{"formula": "Sr3InGa", "sg": "Cmcm", "xc": "r2SCAN", "energy above the convex hull [meV atom⁻¹]": 76, "N(EF) [per eV per atom]": 0.36, "γ_bare [mJ/(mol K²)]": 4.20, "ρ [g/cc]": 4.08}
{"formula": "WPd₂Pt₂", "sg": "C2/m, no. 12", "xc": "r2SCAN", "energy above the convex hull [meV atom⁻¹]": 23, "cohesion energy [eV per atom]": 5.71, "N(EF) [per eV per atom]": 0.70, "γ_bare [mJ/(mol K²)]": 8.20, "ρ [g/cc]": 17.42, "formation energy per atom including spin-orbit coupling [eV per atom]": -0.195}
{"formula": "Sc2IrCu", "sg": "Fm-3m", "xc": "r2SCAN", "energy above the convex hull [meV atom⁻¹]": 0.0, "cohesion energy [eV per atom]": 5.51, "N(EF) [per eV per atom]": 0.52, "γ_bare [mJ/(mol K²)]": 4.92, "ρ [g/cc]": 8.58, "formation energy per atom including spin-orbit coupling [eV per atom]": -0.736}
{"formula": "La₆RhZn₂", "sg": "P6̄2m, no. 189", "xc": "r2SCAN", "energy above the convex hull [meV atom⁻¹]": 47, "cohesion energy [eV per atom]": 3.88, "N(EF) [per eV per atom]": 1.04, "γ_bare [mJ/(mol K²)]": 22.14, "ρ [g/cc]": 6.76}
{"formula": "NiCuZn6", "sg": "I4/mmm", "xc": "r2SCAN", "energy above the convex hull [meV atom⁻¹]": 69, "cohesion energy [eV per atom]": 2.27, "N(EF) [per eV per atom]": 0.22, "γ_bare [mJ/(mol K²)]": 4.16, "ρ [g/cc]": 8.23}
{"formula": "Ba₃AuSi₂", "sg": "P2₁/c, no. 14", "xc": "r2SCAN", "energy above the convex hull [meV atom⁻¹]": 83, "cohesion energy [eV per atom]": 3.68, "N(EF) [per eV per atom]": 0.49, "γ_bare [mJ/(mol K²)]": 6.96, "ρ [g/cc]": 5.56, "formation energy per atom including spin-orbit coupling [eV per atom]": -0.541}
{"formula": "Hf₂TiNbO", "sg": "P4/mmm, no. 123", "xc": "r2SCAN", "energy above the convex hull [meV atom⁻¹]": 93, "cohesion energy [eV per atom]": 6.45, "N(EF) [per eV per atom]": 0.73, "γ_bare [mJ/(mol K²)]": 8.65, "ρ [g/cc]": 10.37, "formation energy per atom including spin-orbit coupling [eV per atom]": -1.114}
{"formula": "Y₅In₂Bi₂", "sg": "Cmce, no. 64", "xc": "r²SCAN+rVV10", "energy above the convex hull [meV atom⁻¹]": 0.0, "cohesion energy [eV per atom]": 4.43, "N(EF) [per eV per atom]": 0.40, "γ_bare [mJ/(mol K²)]": 8.55, "ρ [g/cc]": 6.92, "formation energy per atom including spin-orbit coupling [eV per atom]": -0.849}
{"formula": "PdAu2Bi2", "sg": "C2/m", "xc": "r2SCAN", "energy above the convex hull [meV atom⁻¹]": 70, "cohesion energy [eV per atom]": 3.18, "N(EF) [per eV per atom]": 0.45, "γ_bare [mJ/(mol K²)]": 5.30, "ρ [g/cc]": 13.8, "formation energy per atom including spin-orbit coupling [eV per atom]": -0.021}
{"formula": "Sc₄HfZn₅", "sg": "P4/mmm, no. 123", "xc": "r2SCAN", "energy above the convex hull [meV atom⁻¹]": 10, "cohesion energy [eV per atom]": 3.35, "N(EF) [per eV per atom]": 0.72, "γ_bare [mJ/(mol K²)]": 16.9, "ρ [g/cc]": 6.22, "formation energy per atom including spin-orbit coupling [eV per atom]": -0.367}
{"formula": "PdTi₂Se₆", "sg": "C2/m, no. 12", "xc": "r²SCAN+rVV10", "energy above the convex hull [meV atom⁻¹]": 123, "cohesion energy [eV per atom]": 4.24, "N(EF) [per eV per atom]": 0.26, "γ_bare [mJ/(mol K²)]": 5.49, "ρ [g/cc]": 5.68}
{"formula": "SrMgInGe₂", "sg": "I4̄m2, no. 119", "xc": "r2SCAN", "energy above the convex hull [meV atom⁻¹]": 31, "cohesion energy [eV per atom]": 3.17, "N(EF) [per eV per atom]": 0.31, "γ_bare [mJ/(mol K²)]": 3.65, "ρ [g/cc]": 5.11}